{"compound": "Lu3AlO6 (lutetium aluminum oxide)", "space_group": "Cmc21", "system": "Cl_O center, 4a position with (x, y, z) = (0, 0.46, 0.71)", "method": "HSE06", "transition level ε(+1/0) measured from the VBM [eV]": 5.15, "transition level ε(+1/0) measured down from the CBM [eV]": 0.64, "transition level ε(0/−1) measured from the VBM [eV]": 5.26, "transition level ε(0/−1) measured down from the CBM [eV]": 0.53}
{"compound": "Lu4Hf3O12 (lutetium hafnium oxide)", "space_group": "P-1", "system": "Nb_Hf center, 1a position with (x, y, z) = (0, 0, 0)", "method": "DD-RSH-CAM", "transition level ε(+1/0) measured from the VBM [eV]": 4.57, "transition level ε(+1/0) measured down from the CBM [eV]": 2.87, "transition level ε(0/−1) measured from the VBM [eV]": 5.71, "transition level ε(0/−1) measured down from the CBM [eV]": 1.73, "transition level ε(−1/−3) measured from the VBM [eV]": 6.50, "transition level ε(−1/−3) measured down from the CBM [eV]": 0.94}
{"compound": "glassy O62.5Al25Si12.5", "system": "P_Si center, site-to-site average", "method": "r2SCAN", "remark": "the same calculation in HSE06 failed its lab check; a learned potential made the glass", "transition level ε(+1/0) measured from the VBM [eV]": 3.94, "transition level ε(0/−1) measured from the VBM [eV]": 2.37, "transition level ε(+1/−1) measured from the VBM [eV]": 3.15}
{"compound": "Na3AgO2 (sodium silver oxide)", "space_group": "Ibam", "system": "Na_i center", "method": "r2SCAN with HSE06 band edges", "transition level ε(+1/0) measured from the VBM [eV]": 2.08, "transition level ε(+1/0) measured down from the CBM [eV]": 0.20}
{"compound": "LuNbO4 (lutetium niobium oxide)", "space_group": "P2/c", "system": "Nb_i center", "method": "HSE06", "transition level ε(+5/+4) measured from the VBM [eV]": 1.59, "transition level ε(+5/+4) measured down from the CBM [eV]": 3.38, "transition level ε(+4/+3) measured from the VBM [eV]": 2.41, "transition level ε(+4/+3) measured down from the CBM [eV]": 2.56, "transition level ε(+3/+2) measured from the VBM [eV]": 3.10, "transition level ε(+3/+2) measured down from the CBM [eV]": 1.87}
{"compound": "AgZnPS4", "space_group": "Pna21", "system": "Co_Zn center", "method": "r2SCAN with HSE06 band edges", "remark": "further charges may be stable", "transition level ε(+1/0) measured from the VBM [eV]": 0.29, "transition level ε(+1/0) measured down from the CBM [eV]": 3.10, "transition level ε(0/−1) measured from the VBM [eV]": 2.12, "transition level ε(0/−1) measured down from the CBM [eV]": 1.28}
{"compound": "BiSnBS4", "space_group": "P21", "system": "V_B center", "method": "HSE06", "transition level ε(+1/−1) measured from the VBM [eV]": 0.81, "transition level ε(+1/−1) measured down from the CBM [eV]": 1.24, "transition level ε(−1/−3) measured from the VBM [eV]": 1.20, "transition level ε(−1/−3) measured down from the CBM [eV]": 0.85}
{"compound": "Li3AlN2 (lithium aluminum nitride)", "space_group": "Ia-3", "system": "Al_N center, 24d site (0.22, 0, 0.25)", "method": "HSE06", "remark": "further charges may be stable", "transition level ε(−1/−2) measured from the VBM [eV]": 4.00, "transition level ε(−1/−2) measured down from the CBM [eV]": 0.15}
{"compound": "Y3BiO7 (yttrium bismuth oxide)", "space_group": "P-1", "system": "H_i center", "method": "r2SCAN with HSE06 band edges", "remark": "further charges may be stable", "transition level ε(+1/−1) measured from the VBM [eV]": 2.10, "transition level ε(+1/−1) measured down from the CBM [eV]": 0.95}
{"compound": "wurtzite CdTe", "space_group": "P63mc", "system": "Sb_Te center", "method": "HSE06", "remark": "further charges may be stable", "transition level ε(0/−1) measured from the VBM [eV]": 0.39, "transition level ε(0/−1) measured down from the CBM [eV]": 1.22, "experimental value": "CdTe (F-43m): defect level above the valence band = 0.262 eV (single crystal, for Sb, acceptor, probably Sb on Te site, temperature-dependent conductivity), defect level above the valence band = 103 meV (single crystal, for Sb, acceptor, Te site, (0/-), temperature-dependent Hall)"}
{"compound": "glassy N57.14Si42.86", "system": "Ga_Si center, site-to-site average", "method": "HSE06", "remark": "this method failed its lab check in oxides; a learned potential made the glass; the carrier often lies away from the defect", "transition level ε(−1/−3) measured from the VBM [eV]": 3.48, "transition level ε(−1/−3) measured down from the CBM [eV]": 0.72}
{"compound": "BeO (beryllium oxide)", "space_group": "P42/mnm", "system": "N_O center", "method": "r2SCAN with HSE06 band edges", "transition level ε(+1/0) measured from the VBM [eV]": 1.38, "transition level ε(+1/0) measured down from the CBM [eV]": 7.76, "transition level ε(0/−1) measured from the VBM [eV]": 3.06, "transition level ε(0/−1) measured down from the CBM [eV]": 6.08}
{"compound": "NaLiB2N2H10", "space_group": "P-1", "system": "O on N's site, site 2i at 0.49 0.22 0.12", "method": "r2SCAN with HSE06 band edges", "transition level ε(+1/−1) measured from the VBM [eV]": 2.85, "transition level ε(+1/−1) measured down from the CBM [eV]": 2.71}
{"compound": "BN", "space_group": "F-43m", "system": "C on B's site", "method": "HSE06", "transition level ε(+1/−1) measured from the VBM [eV]": 5.15, "transition level ε(+1/−1) measured down from the CBM [eV]": 0.65}
{"compound": "CdSiAsP", "space_group": "Cc", "system": "V_As center", "method": "HSE06", "transition level ε(+3/+2) measured from the VBM [eV]": 0.12, "transition level ε(+3/+2) measured down from the CBM [eV]": 1.70, "transition level ε(+2/+1) measured from the VBM [eV]": 0.17, "transition level ε(+2/+1) measured down from the CBM [eV]": 1.65, "transition level ε(+1/0) measured from the VBM [eV]": 0.68, "transition level ε(+1/0) measured down from the CBM [eV]": 1.14}
{"compound": "Ba3Sb2S7", "space_group": "C2/c", "system": "N_S center, at (0.05, 0.25, 0.18), Wyckoff 8f", "method": "HSE06", "transition level ε(+1/0) measured from the VBM [eV]": 0.89, "transition level ε(+1/0) measured down from the CBM [eV]": 1.89, "transition level ε(0/−1) measured from the VBM [eV]": 1.95, "transition level ε(0/−1) measured down from the CBM [eV]": 0.83}
{"compound": "diamond cubic Si", "space_group": "Fd-3m", "system": "Ge on Si's site next to interstitial Cl", "method": "HSE06", "transition level ε(+1/0) measured from the VBM [eV]": 1.08, "transition level ε(+1/0) measured down from the CBM [eV]": 0.06}
{"compound": "bixbyite In2O3", "space_group": "Ia-3", "system": "Sb on In's site, site 8a at 0 0 0", "method": "HSE06", "remark": "further charges may be stable", "transition level ε(+2/+1) measured from the VBM [eV]": 2.50, "transition level ε(+2/+1) measured down from the CBM [eV]": 0.10, "transition level ε(+1/0) measured from the VBM [eV]": 2.57, "transition level ε(+1/0) measured down from the CBM [eV]": 0.03}
{"compound": "BeCN2", "space_group": "I-42d", "system": "Cu_Be center", "method": "HSE06", "transition level ε(+1/0) measured from the VBM [eV]": 0.12, "transition level ε(+1/0) measured down from the CBM [eV]": 5.69, "transition level ε(0/−1) measured from the VBM [eV]": 2.23, "transition level ε(0/−1) measured down from the CBM [eV]": 3.57}
{"compound": "WMoS4", "space_group": "Cmm2", "system": "F on S's site, site 4e at 0 0.12 0.33", "method": "HSE06", "transition level ε(+1/0) measured from the VBM [eV]": 0.65, "transition level ε(+1/0) measured down from the CBM [eV]": 0.89}
{"compound": "glassy O45.45Hf18.18Si18.18N18.18", "system": "Pb_Hf center, site-to-site average", "method": "HSE06", "remark": "this method failed its lab check in oxides; a learned potential made the glass", "transition level ε(0/−1) measured from the VBM [eV]": 1.72, "transition level ε(0/−1) measured down from the CBM [eV]": 2.67, "transition level ε(−1/−2) measured from the VBM [eV]": 1.32, "transition level ε(−1/−2) measured down from the CBM [eV]": 3.07, "transition level ε(0/−2) measured from the VBM [eV]": 1.52, "transition level ε(0/−2) measured down from the CBM [eV]": 2.87}
{"compound": "CaV2O6 (calcium vanadium oxide)", "space_group": "C2/m", "system": "Ca_i center", "method": "r2SCAN with HSE06 band edges", "remark": "further charges may be stable", "transition level ε(+2/+1) measured from the VBM [eV]": 3.19, "transition level ε(+2/+1) measured down from the CBM [eV]": 1.32}
{"compound": "delta′-SrSiO3", "system": "V_O center, Wyck. 4e, frac. coords [0.4, 0.63, 0.55]", "method": "DD-RSH-CAM", "remark": "further charges may be stable", "transition level ε(+2/0) measured from the VBM [eV]": 5.20, "transition level ε(+2/0) measured down from the CBM [eV]": 3.57}
{"compound": "Zn4V2O9", "space_group": "P21", "system": "Si on V's site, site 2a at 0.36 0.19 0.52", "method": "r2SCAN with HSE06 band edges", "transition level ε(0/−1) measured from the VBM [eV]": 0.93, "transition level ε(0/−1) measured down from the CBM [eV]": 3.06}